Simulation summary

Compound  Space group  Theory  Remark  Result
tetragonal AuFe₂Sc₃  No. 123  HSE06 hybrid DFT  -  volume of the unit cell (6 atoms) 98.52 Å³
trigonal YPO₂S  No. 156  MACE-MPA-0+D3(BJ) (machine-learned potential)  doubtful: it relaxed to a cell whose proportions differ from the given one's by over 8%  volume of the unit cell (Z = 1) 74.24 Å³; volume per atom 14.85 Å³
tetragonal RuHf₂Zr  No. 99  r2SCAN meta-GGA  -  volume of the unit cell 78.88 Å³; number of atoms in the cell 4
GaAl2N3  I4/mmm  r2SCANh  -  volume of the unit cell (12 atoms) 102.8 Å³
BiCl3  Pm-3m  PET-MAD-S 1.6 (machine-learned potential)  -  volume of the unit cell 157.5 Å³; number of atoms in the cell 4
trigonal ZnMnS₂  No. 164  DFT (PBE)  not the ground state  volume of the unit cell (Z = 1) 68.67 Å³; volume per atom 17.17 Å³
trigonal RhV₂S₄Se₂  No. 156  rev-vdW-DF2  -  volume of the unit cell (9 atoms) 165.7 Å³
monoclinic Ag₂KCs₃Sb₂  No. 6  PET-OMat-S+D3(BJ) (machine-learned potential)  -  volume of the unit cell 313.9 Å³; number of atoms in the cell 8